First-principles data

Zn4MgO5 (R-3m); TPSS; electron effective mass m* 0.22 mₑ